{"formula": "rhombohedral Ba3SrSi8 (barium strontium silicide)", "sg": "R32", "xc": "r2SCAN meta-GGA", "G_VRH [GPa]": 38.67, "aggregate Young's modulus Y (VRH) [GPa]": 95.06, "Γ-point frequency of the computational cell's topmost phonon branch [1/cm]": 373.1, "mixing energy relative to BaSi2 and SrSi2 in the P4332 structure [meV/atom]": 1.340, "VRH Poisson's ratio": 0.229, "isotropic aggregate VP [km s⁻¹]": 5.232}